At the r²SCAN+rVV10 level, CSb3 [P-3m1] shows a formation energy of 0.0 eV/atom. At the GGA-PBEsol level, H4FeNBr3 [P63] shows a formation energy of -0.6 eV/atom. According to PET-MAD-S 1.6 (machine-learned potential), Nb3N2 [R-3c] has a formation energy of -1.2 eV/atom. At the r²SCAN+U level, Ag7CuF12 [P-1] shows a formation energy of -1.3 eV/atom. At the GGA-PBEsol level, Co2Pt2IrAl [P4mm] shows a formation energy of -0.2 eV/atom. According to HSE06, Ag5Al3 [P3m1] has a formation energy of 0.0 eV/atom. At the r²SCAN level, Rh2ZnB [R3m] shows a formation energy of -0.4 eV/atom. According to r²SCAN, MgNiSi [P4/nmm] has a formation energy of -0.4 eV/atom.